DFT results

## W2Ge in I4/mcm
r²SCAN results
magnetic moment per formula unit: 0.00 μB

## Cu16B15AsSe32 in I-4
r²SCANh results
magnetic moment per formula unit: 0.00 μB

## MnLa2BaSe5 in I4/mcm
r²SCAN results
magnetic moment per formula unit: 0.00 μB

## GaRhNi4 in P-1
r²SCAN results
magnetic moment per formula unit: 2.39 μB